DFT results

When the O vacancy (V_O) in triclinic Zr3HfO8 [P1] (1a site (0.34, 0.36, 0.4), most favorable growth conditions for the defect) is calculated with r2SCAN with HSE06 band edges (remark: further charges may be stable), the formation energy with Fermi level in mid gap is -0.84 eV.

When ZnFeRhO4 [Imma] (at 600 K) is calculated with r2SCAN+U, the lattice thermal conductivity within one 100 nm grain (a) is 6.5 W/(m K), the lattice thermal conductivity within one 100 nm grain (b) is 7.8 W/(m K) and the lattice thermal conductivity within one 100 nm grain (c) is 5.4 W/(m K).

When cubic Li3Sb [Fm-3m] (applied [110]–[001] shear of +2.4%) is calculated with GGA-PBEsol, the lowest optical phonon at the zone centre (negative if imaginary) is 166.0 cm⁻¹.

We ran r2SCAN+rVV10 on monoclinic TaCl4 [C2/m] (T = 300 K) and found that its median free path (heat carriers) is 19 nm, its median speed (heat carriers) is 2.2 km/s and its median lifetime (heat carriers) is 7.7 ps.